DFT results

non-crystalline SiSrOxNy (Si:Sr = 95:5, O:N = 7:93) / r²SCAN+rVV10 (remark: a learned potential made the glass) / electronic dielectric constant ε_el 4.00 / zero-frequency dielectric constant 8.65
MoNb6W (Amm2) / DFT-r2SCAN / formation enthalpy -0.03 eV atom⁻¹
Co2ScZr (Fm-3m), partner: MgO(001), face: (1 0 0) / r²SCAN+rVV10 / r2SCAN+rVV10 work of adhesion to MgO(001) 2.24 J/m^2
Ga6Sr5 (Cmmm) / DFT-r2SCAN / elastic tensor component C44 24.5 GPa / elastic tensor component C55 27.4 GPa / elastic tensor component C66 20.1 GPa
Ag5Au (P4/mmm) / DFT-r2SCAN / total DOS at the Fermi energy calculated with SOC 0.26 per eV per atom
S2SiSr2Te2 (P2_1/m), T/K = 600 / r²SCAN+rVV10 / median heat-carrier MFP 9.2 nm / median phonon group velocity (heat-carrying modes) 1.9 km s⁻¹ / median relaxation time τ of the heat carriers 4.3 ps
CeMgN2 (Pnma) / DFT-r2SCAN / energy spacing of the two uppermost valence bands 0.00 eV
MnNbO6V (Pca2_1) / r²SCAN+U / per-atom electron population of the occupied Mn(3d) states 5.1 / DOS-weighted average of E − E_VBM over occupied Mn 3d states -2.45 eV / per-atom electron population of the occupied Nb(4d) states 2.5 / DOS-weighted average of E − E_VBM over occupied Nb 4d states -4.91 eV / per-atom electron population of the occupied V(3d) states 2.8 / DOS-weighted average of E − E_VBM over occupied V 3d states -4.38 eV